B11 TiAg (P4/nmm), (001) surface by DFT (r2SCAN) => adsorption energy E_ads of F at the r2SCAN level -1.29 eV
ZrMn2Fe4Sn6 intermetallic (No. 65), (001) face, slab: large by DFT (r2SCAN) => adsorption energy E_ads of F at the r2SCAN level -1.06 eV
Zr3CTe (No. 63), (010) face by DFT (r2SCAN) => adsorption energy E_ads of F at the r2SCAN level -2.813 eV